Simulation summary

## cesium hexafluorotitanate (Cs2TiF6) in No. 164
DFT (r2SCAN) results
remark: without LO-TO splitting
top zone-centre optical mode: 589 cm^-1

## lanthanum oxytelluride (La2O2Te) in No. 139
DFT (r2SCAN) results
remark: without LO-TO splitting
top zone-centre optical mode: 416 cm^-1

## Cu3AsSe2S2 in Fmm2
DFT (r2SCAN) results
remark: without LO-TO splitting
top zone-centre optical mode: 313 cm^-1

## cesium sodium hexacyanocobaltate(III) (Cs2NaCo(CN)6) in No. 14
DFT (r2SCAN) results
remark: without LO-TO splitting
top zone-centre optical mode: 2215 cm^-1

## Ca4BiAsO in No. 107
DFT (r2SCAN) results
remark: without LO-TO splitting
top zone-centre optical mode: 362 cm^-1

## Cd3SSeTe in No. 8
DFT (LDA) results
remark: without LO-TO splitting
top zone-centre optical mode: 275 cm^-1

## MgHfSb in No. 129
hybrid DFT (HSE06) results
remark: without LO-TO splitting
top zone-centre optical mode: 257 cm^-1

## NH4Be2(BO3)F2 in R3
r²SCAN+rVV10 results
remark: without LO-TO splitting
top zone-centre optical mode: 3553 cm^-1

## Cu5Ga in No. 65, -1% biaxial strain parallel to (001)
DFT (r2SCAN) results
remark: without LO-TO splitting
top zone-centre optical mode: 238 cm^-1

## NbAu4 in I4/m, -2.4% uniaxial strain along [001]
DFT (r2SCAN) results
remark: without LO-TO splitting
top zone-centre optical mode: 158 cm^-1

## Ag7Sn in No. 225
GFN1-xTB (tight binding) results
remark: without LO-TO splitting
top zone-centre optical mode: 188 cm^-1

## Nb2SiC in No. 194
SevenNet-l3i5 (machine-learned potential) results
remark: without LO-TO splitting
top zone-centre optical mode: 522 cm^-1

## hexagonal perovskite Ba3NiIr2O9
r²SCAN+U results
remark: without LO-TO splitting
top zone-centre optical mode: 738 cm^-1

## ScAuIn in No. 189
SevenNet-0 (machine-learned potential) results
remark: without LO-TO splitting
top zone-centre optical mode: 146 cm^-1

## AgAu in No. 51, lattice fixed to that of PdAu
EAM (force field) results
remark: without LO-TO splitting
top zone-centre optical mode: 182 cm^-1

## TaMoW2 in Fm-3m
hybrid DFT (HSE06) results
remark: without LO-TO splitting
top zone-centre optical mode: 230 cm^-1

## Ba2SrSO6 in Fm-3m
DFT (r2SCAN) results
remark: without LO-TO splitting
top zone-centre optical mode: 746 cm^-1

## AgNi8In3 in No. 160
PET-OMat-S (machine-learned potential) results
remark: without LO-TO splitting
top zone-centre optical mode: 329 cm^-1

## C40 tantalum disilicide
SevenNet-0 (machine-learned potential) results
remark: without LO-TO splitting
top zone-centre optical mode: 369 cm^-1

## zinc-blende magnesium selenide in No. 216
DFT (r2SCAN) results
remark: without LO-TO splitting
top zone-centre optical mode: 274 cm^-1

## Sn2In2STe4 in No. 164
r²SCAN+rVV10 results
remark: without LO-TO splitting
top zone-centre optical mode: 189 cm^-1

## zinc gallium telluride (ZnGa2Te4) in No. 111, lattice fixed to that of ZnAl2Te4
DFT-PBEsol results
remark: without LO-TO splitting
top zone-centre optical mode: 225 cm^-1

## Ba2MnCrO6 in C2/m
r²SCAN+U results
remark: without LO-TO splitting
top zone-centre optical mode: 677 cm^-1

## Ag2Te2Se in No. 12, shear strain of +3.6% between the [100] and [010] directions
hybrid DFT (HSE06) results
remark: without LO-TO splitting
top zone-centre optical mode: 200 cm^-1

## zinc succinate (ZnH4C4O4) in No. 15
DFT (r2SCAN) results
remark: without LO-TO splitting
top zone-centre optical mode: 3096 cm^-1

## ordered Mg0.25Cd0.75S in No. 160, -3% biaxial strain parallel to (10-10)
hybrid DFT (HSE06) results
remark: without LO-TO splitting
top zone-centre optical mode: 381 cm^-1

## CuGeF6 in No. 2
DFT-PBEsol results
remark: without LO-TO splitting
top zone-centre optical mode: 638 cm^-1

## TaNi2Al in Fm-3m, -0.5% biaxial strain in the (001) plane
PET-MAD-S 1.6 (machine-learned potential) results
remark: without LO-TO splitting
top zone-centre optical mode: 295 cm^-1

## ScYInGa in No. 99
DFT-PBEsol results
remark: without LO-TO splitting
top zone-centre optical mode: 204 cm^-1

## KLiO in No. 129
DFT (r2SCAN) results
remark: without LO-TO splitting
top zone-centre optical mode: 559 cm^-1

## NbNi2 in No. 191, lattice fixed to that of MoNi2
DFT-PBEsol results
remark: without LO-TO splitting
top zone-centre optical mode: 308 cm^-1

## C20H10N2 in No. 2, at 4 GPa
PET-OMat-S+D3(BJ) (machine-learned potential) results
remark: without LO-TO splitting
top zone-centre optical mode: 3208 cm^-1